Computed values

Q: What does VASP (PBEsol with hybrid band edges) give for WSe2–15% MoSe2 solid solution with 10^20.67 cm⁻³ Nb doping, grown at 1075 °C (anion share 0.5)?
A: The log₁₀ of the valence-band hole concentration in cm⁻³ is 20.67, the acceptor binding energy is 0.141 eV, the log₁₀ of the solute saturation concentration in cm⁻³ is 20.83 and the supersaturation of the dopant is -0.102 eV.

Q: What does VASP (PBEsol) give for AlSb doped to 10^18.5 cm⁻³ with zinc, grown at 530 °C in 10^−3 bar of hydrogen with the anion chemical potential a fraction 0.5 of the way from the anion-poor to the anion-rich limit, and subsequently annealed at 350 °C?
A: The log₁₀ of the valence-band hole concentration in cm⁻³ is 18.50, the acceptor binding energy is 0.0303 eV, the base-10 logarithm of the compensating charge per cubic centimeter is 12.61 and the supersaturation of the dopant is -0.540 eV.

Task: estimate the VASP (PBEsol with hybrid band edges) result for Cd-doped GaSb (10^19 cm⁻³) grown at 525 °C with an anion share of 0.45.
Answer: log₁₀ of the valence-band hole concentration in cm⁻³ 19.00, base-10 logarithm of the compensating charge per cubic centimeter 14.68 and supersaturation of the dopant -0.156 eV

Task: estimate the DFT code (r²SCAN) result for P-doped ZnTe (10^19.8 cm⁻³) grown at 1000 °C with an anion share of 0.2.
Answer: log₁₀ of the valence-band hole concentration in cm⁻³ 19.80, base-10 logarithm of the compensating charge per cubic centimeter 15.29, log₁₀ of the solute saturation concentration in cm⁻³ 20.45 and supersaturation of the dopant -0.379 eV